Calculations on HfGeN2 (R3m) with GGA-PBEsol yield a softest optical mode frequency at q = 0 (negative if unstable) of 129.5 cm^-1.
Calculations on Ga6AlP2As5 (R3m) ([0001] axis strained uniaxially by +1%) with GGA-PBEsol yield a hole effective mass (harmonic mean over directions) of 0.132 m_e, a strain energy per atom of 0.859 meV atom⁻¹ and a tension-positive uniaxial stress of 1.363 GPa.
With r²SCAN, we obtain for ZrWCoB6 (Pmma) a ΔE_f of -0.5 eV per atom.
Calculations on HfTiNbB6 (P-6m2) with r²SCAN yield a ΔE_f of -1.0 eV per atom.
With a symmetry test for piezoelectricity, we obtain for niobium oxyphosphate (NbO(PO4)) (P4/n) a maximum energy harvesting figure of merit e31,f²/ε of 0.0 GPa, a d_h of 0.0 pC/N, a maximum shear piezoelectric coefficient of 0.0 pC/N and a largest squared coupling factor of the thickness-shear mode of 0.0 %.
Calculations on Cu3Au-type TiIr3 with GGA-PBEsol (remark: without LO-TO splitting) yield a highest optical phonon frequency at Γ of 217 cm^-1.
Calculations on Sr2MoWO8 (I-4) with PET-OMAD-S (machine-learned potential) yield a V/N of 14 Å^3/atom.
With GGA-PBE, we obtain for V3CO3 (Pm-3m) an incompressibility of 252 GPa.
Calculations on Li2Ni3F8 (P63mc) with r²SCAN+U yield a ΔE_f of -2.5 eV per atom.
With r²SCAN, we obtain for WMoN (I-4m2) a theoretical band gap of 0.0 eV.
Calculations on SrLu2HfO6 (P21) with r²SCAN yield a ΔE_f of -3.6 eV per atom.
Calculations on ZnO (F-43m) (+1.5% biaxial strain in the (001) plane) with GGA-PBEsol yield a theoretical lowest direct bandgap of 0.507 eV. In the lab, unstrained ZnO (zinc blende, F-43m) shows a band gap of 3.27 eV.
With r²SCAN, we obtain for Rb2GeCl2F4 (I4/mmm) a crystal density of 3.53 g/cm3, a decomposition energy (negative if stable) of 23 meV atom⁻¹ and a crystal binding energy relative to isolated atoms of 3.80 eV per atom.
Calculations on HgPd2PtS4 (P21/c) with r²SCAN yield a crystal density of 7.69 g/cm3, a decomposition energy (negative if stable) of 11 meV atom⁻¹ and a crystal binding energy relative to isolated atoms of 3.69 eV per atom.
With GGA-PBEsol, we obtain for aluminum (Al) (remark: doubtful) a G_Hill of 37.43 GPa, a Hill-averaged Young's modulus of 97.63 GPa, a Poisson's ratio from the Hill-averaged bulk and shear moduli of 0.304, a longitudinal acoustic velocity (polycrystalline average) of 6.922 km s⁻¹, an isotropic aggregate V_S of 3.673 km s⁻¹ and a Debye temperature from elastic wave velocities of 483.5 K. In the lab, it shows a shear modulus of 25 GPa, a Young's modulus of 70 GPa (thin rod), a Poisson's ratio of 0.34 (pure, soft), a longitudinal speed of sound of 6.42 km/s (approximate), a transverse speed of sound of 3040 m/s, or 3.04 km/s (298 K, rolled) and a Debye temperature of 385 K (calorimetric, fit at T near theta/2).
With r²SCAN, we obtain for InGaN2 (R-3m) (remark: doubtful) a static relative permittivity of 47.